1T-HfS2 [P-3m1] by PBE+D3(BJ) -> cell volume V 64.55 Å³, number of formula units Z 1, volume per atom 21.52 Å³
FeCuBi₂O₆ [No. 146] by r2SCAN+U -> volume of the unit cell (hexagonal axes) 362.7 Å³, number of atoms in the cell 30, volume per atom 12.09 Å³
CuMg2F6 [P42/mnm] by r2SCAN+U -> cell volume 197.1 Å³, number of atoms in the cell 18
Ge₃N₂P₂ [No. 6] by SevenNet-0 (machine-learned potential) -> volume of the unit cell 232.2 Å³, number of formula units Z 2
GaCsTe₂ [No. 15] by r2SCAN+rVV10 -> volume of the unit cell (Z = 16) 2497 Å³, volume per atom 39.02 Å³
Sn₂GeSiO₈ [No. 5] by MACE-MPA-0 (machine-learned potential) -> cell volume V 436.4 Å³, number of formula units Z 2, volume per atom 18.18 Å³
ZrMgSb [No. 129] by DFT-r2SCAN -> unit-cell volume 139.6 Å³, number of atoms in the cell 6
Al2MoW4 [R-3m] by DFT-HSE06 -> unit cell volume (hexagonal axes, Z = 3) 327.3 Å³, volume per atom 15.58 Å³
CuCd [No. 123] by DFT-PBEsol -> volume of the conventional unit cell 30.88 Å³, number of formula units Z 1, volume per atom 15.44 Å³
V3W2C2N3 [R3m] by SevenNet-l3i5 (machine-learned potential) -> volume of the unit cell (hexagonal axes, 30 atoms) 284.2 Å³
Cs2PtTe3 [C2/m] by optB86b-vdW -> unit cell volume (Z = 4) 889.4 Å³, volume per atom 37.06 Å³
CuHfGeSi [No. 129] by DFT-PBEsol -> volume of the conventional unit cell (8 atoms) 122.6 Å³, volume per atom 15.33 Å³
Zn₄P₂BrCl [No. 82] by PBEsol+D3(BJ) -> unit cell volume (16 atoms) 342.5 Å³
AlInIr₂ [No. 123] by DFT-r2SCAN -> unit cell volume 60.44 Å³, number of formula units Z 1, volume per atom 15.11 Å³
In₅AgMg₄ [No. 123] by DFT-r2SCAN -> cell volume 221.6 Å³, number of formula units Z 1
Hf₄TeSe₃ [No. 5] by DFT-r2SCAN -> unit cell volume 325.4 Å³, number of formula units Z 2
AgMnFeO4 [P2/c] by r2SCAN+U -> cell volume 185.2 Å³, number of formula units Z 2, volume per atom 13.23 Å³
AlB₇P₈ [No. 25] by PBE+D3(BJ) -> unit cell volume 256.1 Å³, number of atoms in the cell 16
Pb2MgHgTe4 [Cmmm] by DFT-PBEsol -> unit cell volume 484.8 Å³, number of atoms in the cell 16
HfTa5 [Cmmm] by DFT-r2SCAN -> unit cell volume 223.7 Å³, number of atoms in the cell 12
AlMnBeBO₆ [No. 5] by DFT-HSE06 -> unit cell volume (Z = 4) 315.2 Å³, volume per atom 7.880 Å³
LiNa₅S₆ [No. 38] by PET-OMat-S+D3(BJ) (machine-learned potential) -> unit-cell volume (Z = 2) 490.5 Å³
Mg₄S₂SeTe [No. 121] by DFT-HSE06 -> unit-cell volume 415.5 Å³, number of atoms in the cell 16
BiBr₃ [No. 58] by r2SCAN+D4 -> conventional cell volume 553.9 Å³, number of atoms in the cell 16
HgTm [No. 221] by DFT-r2SCAN -> unit cell volume (2 atoms) 48.16 Å³
KS₈ [No. 119] by DFT-PBEsol -> unit-cell volume 514.7 Å³, number of atoms in the cell 18, volume per atom 28.59 Å³
SrKI₃ [No. 63] by DFT-PBEsol -> volume of the conventional unit cell (Z = 4) 843.8 Å³
norsethite BaMgC₂O₆ [No. 167] by DFT-PBE -> volume of the unit cell (hexagonal axes, Z = 6) 763.2 Å³
Au₅Sc₆ [No. 71] by DFT-r2SCAN -> cell volume (22 atoms) 452.5 Å³
Sc6As2PS3 [C2/m] by DFT-HSE06 -> unit cell volume 448.3 Å³, number of atoms in the cell 24, volume per atom 18.68 Å³
orthorhombic PdSi by MACE-MPA-0 (machine-learned potential) -> unit cell volume 117.7 Å³, number of formula units Z 4
skutterudite Fe₄PrAs₁₂ by DFT-r2SCAN -> unit cell volume 572.9 Å³, number of formula units Z 2